| Compound | Space group | Functional | Result |
|---|---|---|---|
| Cs<sub>2</sub>AgBiCl<sub>6</sub> | I4/m | PET-OMAD-S (machine-learned potential) | unit cell volume (Z = 2) 607.5 Å³ |
| Al<sub>2</sub>SeO<sub>6</sub> | P4<sub>2</sub>/mnm | DFT (r2SCAN) | unit cell volume 159.8 Å³; number of formula units Z 2; volume per atom 8.880 Å³ |